barium manganese ruthenium oxide (Ba3MnRu2O9) (P-3m1, #164), T = 300 K by r²SCAN+U => cubic anharmonic force as a percentage of the harmonic force at classical thermal displacements 17, percentage contribution of four-phonon processes to the scattering of heat-carrying phonons 7, percentage of lattice thermal conductivity from wave-like tunnelling 9
strontium calcium iridium oxide (Sr2CaIrO6) (P2_1/c, #14), T = 300 K by r²SCAN => cubic anharmonic force as a percentage of the harmonic force at classical thermal displacements 16, percentage contribution of four-phonon processes to the scattering of heat-carrying phonons 10, percentage of lattice thermal conductivity from wave-like tunnelling 10
rubidium palladium oxide (RbPd2O3) (R-3m, #166), T = 600 K by r²SCAN => cubic anharmonic force as a percentage of the harmonic force at classical thermal displacements 22, percentage contribution of four-phonon processes to the scattering of heat-carrying phonons 15, percentage of lattice thermal conductivity from wave-like tunnelling 10
zircon-type YAsO4, T = 300 K by r²SCAN => cubic anharmonic force as a percentage of the harmonic force at classical thermal displacements 14, percentage contribution of four-phonon processes to the scattering of heat-carrying phonons 6, percentage of lattice thermal conductivity from wave-like tunnelling 3
chalcopyrite ZnSiN2, T = 300 K by r²SCAN => cubic anharmonic force as a percentage of the harmonic force at classical thermal displacements 13, percentage contribution of four-phonon processes to the scattering of heat-carrying phonons 4, percentage of lattice thermal conductivity from wave-like tunnelling 0.00
NaLa(CO3)2 (Pmc2_1, #26), T = 300 K by r²SCAN => cubic anharmonic force as a percentage of the harmonic force at classical thermal displacements 13
BaMgB2O5 (P2_1/c, #14), T = 300 K by r²SCAN => cubic anharmonic force as a percentage of the harmonic force at classical thermal displacements 13, percentage contribution of four-phonon processes to the scattering of heat-carrying phonons 14, percentage of lattice thermal conductivity from wave-like tunnelling 22
NiMnSe2 (P-3m1), at 300 K by r²SCAN => cubic anharmonic force as a percentage of the harmonic force at classical thermal displacements 21, percentage contribution of four-phonon processes to the scattering of heat-carrying phonons 15, percentage of lattice thermal conductivity from wave-like tunnelling 5
BaNiP2O7 (P-1), at 600 K by r²SCAN+U => cubic anharmonic force as a percentage of the harmonic force at classical thermal displacements 19, percentage contribution of four-phonon processes to the scattering of heat-carrying phonons 25, percentage of lattice thermal conductivity from wave-like tunnelling 28
Sr5As2P6 (C2/m, #12), T = 600 K by r²SCAN+rVV10 => cubic anharmonic force as a percentage of the harmonic force at classical thermal displacements 26, percentage contribution of four-phonon processes to the scattering of heat-carrying phonons 14, percentage of lattice thermal conductivity from wave-like tunnelling 12
Ce2AuP2O (P-1), at 300 K by r²SCAN => cubic anharmonic force as a percentage of the harmonic force at classical thermal displacements 20, percentage contribution of four-phonon processes to the scattering of heat-carrying phonons 6, percentage of lattice thermal conductivity from wave-like tunnelling 4
SrBiO2Br (Cmcm, #63), T = 600 K by r²SCAN => cubic anharmonic force as a percentage of the harmonic force at classical thermal displacements 23, percentage contribution of four-phonon processes to the scattering of heat-carrying phonons 20, percentage of lattice thermal conductivity from wave-like tunnelling 11